Simulation summary

At the r2SCAN meta-GGA level, monoclinic N3 Ta1 Ti1 (C2/m, #12) shows a unit cell volume (20 atoms) of 233.0 Å³.
According to GGA-PBEsol, tetragonal Co2 Cu1 Ni1 Zr8 (P422, #89) has a cell volume of 213.1 Å³ and a number of formula units Z of 1.
At the vdW-DF2 level, trigonal Ge3 S1 Se5 (P31m, #157) shows a unit cell volume of 230.8 Å³, a number of formula units Z of 1 and a volume per atom of 25.65 Å³.
According to GGA-PBE, tetragonal Ba2 Hf2 O5 S1 (I4/mmm, #139) has a volume of the unit cell of 328.5 Å³, a number of atoms in the cell of 20 and a volume per atom of 16.43 Å³.